Simulation summary

We ran r²SCAN with the coupling to phonons on tetragonal TiV₉W₂Si₄ (P-4m2, tetragonal) and found that its r2SCAN Sommerfeld coefficient is 76.87 mJ/(mol K²).
When cubic AgAu₇ (Fm-3m, cubic) is calculated with r²SCAN with the coupling to phonons, the r2SCAN Sommerfeld coefficient is 6.07 mJ/(mol K²).
When orthorhombic Ti₂V₂C₃ (Cmmm, orthorhombic) is calculated with r²SCAN with the coupling to phonons, the r2SCAN Sommerfeld coefficient is 7.83 mJ/(mol K²).
We ran r²SCAN with the coupling to phonons on tetragonal La₄Sb₃ (I4/mmm, tetragonal) and found that its r2SCAN Sommerfeld coefficient is 18.85 mJ/(mol K²).
We ran r²SCAN with the coupling to phonons on InZr4N3 (P63/mmc) and found that its r2SCAN Sommerfeld coefficient is 6.81 mJ/(mol K²).
We ran r²SCAN with the coupling to phonons on orthorhombic Zr₃Co₃Al (Cmcm, orthorhombic) and found that its r2SCAN Sommerfeld coefficient is 15.63 mJ/(mol K²).
We ran r²SCAN with the coupling to phonons on tetragonal Cs₂K (I4/mmm, tetragonal) and found that its r2SCAN Sommerfeld coefficient is 8.64 mJ/(mol K²).
When hexagonal SrCa₃Al₄Si₄ (P-6m2, hexagonal) is calculated with r²SCAN with the coupling to phonons, the r2SCAN Sommerfeld coefficient is 18.18 mJ/(mol K²).
We ran r²SCAN with the coupling to phonons on hexagonal SrCaCd₄ (P6/mmm, hexagonal) and found that its r2SCAN Sommerfeld coefficient is 13.82 mJ/(mol K²).
We ran r²SCAN with the coupling to phonons on Ti2Cu2Be15 (R-3m) and found that its r2SCAN Sommerfeld coefficient is 13.69 mJ/(mol K²).
When Hf4N3 (C2/m) is calculated with r²SCAN with the coupling to phonons, the r2SCAN Sommerfeld coefficient is 8.31 mJ/(mol K²).